AM05+U gives Cd1 S2 Zn1 (space group R3m) a unit cell volume (hexagonal axes) of 520.3 Å³ and a number of formula units Z of 6.

DFT (PBE) predicts that Ni1 Pt1 Si2 (space group Pmn2₁) has a cell volume (Z = 2) of 111.1 Å³.

DFT (r2SCAN) predicts that Cr1 Mn4 Ta1 (space group F-43m) has a unit-cell volume (Z = 4) of 329.3 Å³ and a volume per atom of 13.72 Å³.

DFT-LDA gives C2 Lu3 (space group P-3m1) a unit-cell volume of 88.45 Å³ and a number of formula units Z of 1.

DFT (PBEsol) gives CsRb2CdF5 (space group Immm) a cell volume (18 atoms) of 372.3 Å³.

DFT (r2SCAN) predicts that SrInTa2O6 (space group Fm-3m) has a unit cell volume (Z = 4) of 524.8 Å³.

RPBE gives Br3 Cu1 P1 Rb4 (space group P-6m2) a conventional cell volume of 401.6 Å³ and a number of formula units Z of 1.

optPBE-vdW gives Ta3Pd (space group Pm-3n) a volume of the conventional unit cell of 141.0 Å³, a number of formula units Z of 2 and a volume per atom of 17.62 Å³.

PET-OMat-S (machine-learned potential) predicts that Ni1 Pt2 Si3 Ti3 (space group P3m1) has a unit cell volume (9 atoms) of 146.2 Å³ and a volume per atom of 16.24 Å³.

r2SCAN+rVV10 gives In2 S5 Sn2 (space group P2₁/m) a unit-cell volume (18 atoms) of 409.5 Å³.

PBE+D3(BJ) gives Mo2S3Te (space group P3m1) a cell volume V of 112.7 Å³, a number of atoms in the cell of 6 and a volume per atom of 18.78 Å³.

PET-OMAD-S (machine-learned potential) predicts that Sn2 Zr1 (space group Fddd) has a cell volume V (Z = 8) of 530.5 Å³.

hybrid DFT (HSE06) predicts that Ge1 Ni4 O6 (space group Pmma) has a unit cell volume (22 atoms) of 216.7 Å³ and a volume per atom of 9.850 Å³.

r2SCAN+rVV10 predicts that sodium monouranate (Na₂UO₄) (space group P2/m) has a cell volume V of 768.8 Å³ and a number of atoms in the cell of 49.

DFT (r2SCAN) predicts that Ge1 Sn1 Sr2 (space group Amm2) has a volume of the unit cell of 255.0 Å³ and a number of formula units Z of 2.

PET-OMAD-S (machine-learned potential) gives Ir1 Mo2 Ni1 (space group P4/mmm) a cell volume V (Z = 1) of 54.76 Å³.

rVV10 gives β-acetonitrile (C₂H₃N) (space group Cmc2₁) a cell volume (24 atoms) of 224.1 Å³.

rev-vdW-DF2 gives ScGeBi3Te7 (space group P3m1) a cell volume V (12 atoms) of 389.1 Å³.

DFT (r2SCAN) gives C1 Nb3 Ni3 (space group Fd-3m) a volume of the conventional unit cell of 1448 Å³ and a number of formula units Z of 16.

DFT (PBEsol) gives Pd1 Pt1 Si2 (space group Pmc2₁) a cell volume V (Z = 2) of 117.7 Å³ and a volume per atom of 14.72 Å³.

DFT (PBEsol) predicts that Pt1 Ti3 (space group P6₃/mmc) has a volume of the unit cell of 126.0 Å³ and a number of atoms in the cell of 8.

TPSS predicts that Ba2 O6 Sb1 Sc1 (space group Fm-3m) has a volume of the conventional unit cell of 560.7 Å³ and a number of atoms in the cell of 40.

MACE-MPA-0 (machine-learned potential) predicts that orthorhombic tridymite (silica) (space group C222₁) has a unit cell volume (24 atoms) of 379.4 Å³.

SevenNet-l3i5 (machine-learned potential) predicts that hexagonal YPdAl has a volume of the unit cell (Z = 3) of 181.5 Å³.

DFT (PBE) predicts that CuAu-I ordered InGaAs₂ has a cell volume V of 106.5 Å³ and a number of atoms in the cell of 4.

MACE-MPA-0 (machine-learned potential) gives Cd1 Mg1 O6 Sn2 (space group Pm) a unit cell volume of 146.2 Å³ and a number of formula units Z of 1.

DFT (PBE) predicts that Al1 F2 H1 O1 (space group I4₁/amd) has a cell volume V of 488.0 Å³ and a number of formula units Z of 8.

DFT (PBE) gives C2 Hf3 N2 Zr1 (space group Pm) a unit-cell volume of 96.88 Å³ and a number of formula units Z of 1.

DFT-LDA gives In6 Se7 (space group P2₁/m) a volume of the conventional unit cell of 641.1 Å³, a number of formula units Z of 2 and a volume per atom of 24.66 Å³.

r2SCAN+rVV10 gives Au1 F31 Ge16 (space group Pm) a unit cell volume (Z = 1) of 752.2 Å³.

DFT (r2SCAN) gives Ga1 Mg2 O6 Ta1 (space group R3) a volume of the conventional unit cell (hexagonal axes) of 315.9 Å³ and a number of formula units Z of 3.

DFT (r2SCAN) gives Au1 Fe2 Zn1 (space group P4/mmm) a unit cell volume (4 atoms) of 55.39 Å³ and a volume per atom of 13.85 Å³.